Calculated properties

When Ca₈CdPd₃ [P422, tetragonal] is calculated with MACE-MPA-0 (machine-learned potential), the unit cell volume is 354.7 Å³ and the number of formula units Z is 1.
When SrGaOsO5 [C2/c] is calculated with r2SCAN, the unit cell volume (Z = 4) is 418.2 Å³ and the volume per atom is 13.07 Å³.
We ran optB86b-vdW on Ge₃As₂Se₆ [R3̄m, rhombohedral] and found that its unit cell volume (hexagonal axes) is 746.5 Å³ and its number of atoms in the cell is 33.
We ran r2SCAN on Ta₅Rh [P4/mmm, tetragonal] and found that its unit cell volume is 103.6 Å³ and its number of formula units Z is 1.